Computed values

According to HSE06+SOC, tetragonal ThGeS (I4/mmm, No. 139) has an intrinsic Seebeck coefficient along the a axis at 300 K of 35 μV/K, an intrinsic Seebeck coefficient along the a axis at 600 K of 56 μV/K and an intrinsic Seebeck coefficient along the a axis at 900 K of 58 μV/K.

According to r2SCAN, La2MgZnSe5 (Cmc21) has an elastic stiffness constant C44 of 28.4 GPa, an elastic stiffness constant C55 of 39.9 GPa and an elastic stiffness constant C66 of 33.6 GPa.

At the r²SCAN+U level, pyrochlore Tm2Mn2O7 (temperature: 300 K) shows a median free path of the heat carriers of 42 nm, a median group velocity vg of the heat carriers of 3.5 km/s and a median τ of heat-carrying phonons of 9.8 ps.

According to r²SCAN+U, trigonal SrMoAsO6 (P312, No. 149) has a separation of the two highest valence bands in the VBM spin channel of 1.59 eV.